Computed values

At the r²SCAN level, tetragonal RhCuAg (space group P4/nmm) shows a bulk modulus B of 159 GPa.